magnesium molybdenum oxide Mg₃MoO₆ (space group R-3); G0W0 from r2SCAN; computed G0W0 band gap: 4.40 eV
tantalum tungsten molybdenum oxide Ta₂WMo₂O₁₄ (space group C2/m); G0W0 from r2SCAN; computed G0W0 band gap: 3.56 eV
Mg3ZnSe4 (space group P-43m); G0W0 from r2SCAN; computed G0W0 band gap: 4.04 eV
potassium silver fluoride KAgF₄ (space group I4/mcm); G0W0 for the filled bands (from r2SCAN, with r2SCAN's spin-orbit coupling); computed G0W0 band gap: 5.92 eV; computed difference between the band gap and the upper valence bandwidth, E_g − W_v (G0W0): 3.62 eV; G0W0 upper valence band width: 2.30 eV; computed excess of E_g over the outer-core-to-VBM energy separation at the G0W0 level: -4.79 eV; G₀W₀ quasiparticle binding energy of the uppermost core band referenced to the top of the valence band: 10.71 eV; energy gap above the outermost core band: 6.39 eV